Calculated properties

r2SCAN+rVV10 gives Fr2ZrBr6 (No. 225) an electron effective mass of 2.10 mₑ.